DFT results

compound; space group; theory; remark; result
tetragonal BaZn2GeSi; I4mm; r²SCAN; metallic, and in good metals electrons carry most of the heat; "PBEsol Wiedemann-Franz electronic thermal conductivity κ_el at 300 K 26 W/m-K; ratio of bulk modulus to shear modulus 1.40; speed of sound (longitudinal) 4.61 km/s; transverse speed of sound 2.79 km/s; mean sound speed 3.08 km/s; Debye temperature 333 K; minimum lattice thermal conductivity 0.74 W/m-K"
ScZnGa5; P4/mmm; r²SCAN; metallic, and in good metals electrons carry most of the heat; "electron thermal conductivity k_e at 300 K (WF law) 32 W/m-K; ratio of bulk modulus to shear modulus 3.58; speed of sound (longitudinal) 4.03 km/s; transverse speed of sound 1.82 km/s; mean sound speed 2.05 km/s; Debye temperature 235 K; minimum lattice thermal conductivity 0.63 W/m-K"